First-principles data

Formula, Space group, System, Method, Average ²⁷Al chemical shift [ppm], Largest aluminum-27 NMR shielding span of any site [ppm]
Ca₂Al₂O₅, #46, element: Al, "GIPAW in r²SCAN-L, on the structure from r²SCAN", 43, 61